DFT results

amorphous GaInZnOx (Ga:In:Zn = 45:45:10) | r2SCAN+rVV10 (remark: a learned potential made the glass; this method failed its lab check; its conductivities tend to be low) | diffuson thermal conductivity (Allen-Feldman) at 300 K: 0.828 W m⁻¹ K⁻¹ | 300 K thermal diffusivity: 0.319 mm²/s
amorphous Sn0.52Ga0.27In0.11Zn0.1O1.71 | r2SCAN+rVV10 (remark: a learned potential made the glass; this method failed its lab check; its conductivities tend to be low) | diffuson thermal conductivity (Allen-Feldman) at 300 K: 0.814 W m⁻¹ K⁻¹ | 300 K thermal diffusivity: 0.323 mm²/s
amorphous Ta0.8Hf0.2O2.4 | r2SCAN+rVV10 (remark: a learned potential made the glass; this method failed its lab check; its conductivities tend to be low) | diffuson thermal conductivity (Allen-Feldman) at 300 K: 0.671 W m⁻¹ K⁻¹ | 300 K thermal diffusivity: 0.298 mm²/s
amorphous ZnInSnOx (Zn:In:Sn = 40:34:26) | r2SCAN+rVV10 (remark: a learned potential made the glass; this method failed its lab check; its conductivities tend to be low) | diffuson thermal conductivity (Allen-Feldman) at 300 K: 0.786 W m⁻¹ K⁻¹ | 300 K thermal diffusivity: 0.304 mm²/s
amorphous B0.36Ge0.34Si0.3O1.82 | r2SCAN+rVV10 (remark: a learned potential made the glass; this method failed its lab check; its conductivities tend to be low) | diffuson thermal conductivity (Allen-Feldman) at 300 K: 0.562 W m⁻¹ K⁻¹ | 300 K thermal diffusivity: 0.332 mm²/s
amorphous Ge25Ga22Te53 | r2SCAN+rVV10 (remark: a learned potential made the glass; this method failed its lab check; its conductivities tend to be low) | diffuson thermal conductivity (Allen-Feldman) at 300 K: 0.164 W m⁻¹ K⁻¹ | 300 K thermal diffusivity: 0.128 mm²/s
amorphous Ti0.51Ta0.24Te0.25O2.12 | r2SCAN+rVV10 (remark: a learned potential made the glass; this method failed its lab check; its conductivities tend to be low) | diffuson thermal conductivity (Allen-Feldman) at 300 K: 0.809 W m⁻¹ K⁻¹ | 300 K thermal diffusivity: 0.340 mm²/s
amorphous Al0.85Hf0.15O1.57 | r2SCAN+rVV10 (remark: a learned potential made the glass; this method failed its lab check; its conductivities tend to be low) | diffuson thermal conductivity (Allen-Feldman) at 300 K: 1.26 W m⁻¹ K⁻¹ | 300 K thermal diffusivity: 0.499 mm²/s
amorphous Al0.66La0.22Y0.12Ox | r2SCAN+rVV10 (remark: a learned potential made the glass; this method failed its lab check; its conductivities tend to be low) | diffuson thermal conductivity (Allen-Feldman) at 300 K: 0.902 W m⁻¹ K⁻¹ | 300 K thermal diffusivity: 0.404 mm²/s
non-crystalline SiCaON (36.6 at.% Si, 2.8 at.% Ca, 29.7 at.% O and 30.9 at.% N) | r2SCAN+rVV10 (remark: a learned potential made the glass; this method failed its lab check; its conductivities tend to be low) | diffuson thermal conductivity (Allen-Feldman) at 300 K: 1.06 W m⁻¹ K⁻¹ | 300 K thermal diffusivity: 0.556 mm²/s
amorphous In95Al5 oxide | r2SCAN+rVV10 (remark: a learned potential made the glass; this method failed its lab check; its conductivities tend to be low) | diffuson thermal conductivity (Allen-Feldman) at 300 K: 0.783 W m⁻¹ K⁻¹ | 300 K thermal diffusivity: 0.317 mm²/s